| formula | symmetry | theory | remark | result |
|---|---|---|---|---|
| Ta11Nb2Cr6Fe7 | R-3m | GGA-PBE | another spin order may be lower | magnetic moment 8.89 μB per formula unit |
| ScMnInBi3 | R3m | r2SCAN+rVV10 | - | net moment 4.33 μB/formula unit |
| Fe₃GaF₁₂ | R3̄c | GGA-PBEsol | - | net moment per formula unit 0.00 μB |
| rutile FeF2 | P42/mnm | HSE | - | magnetic moment 0.00 μB/formula unit |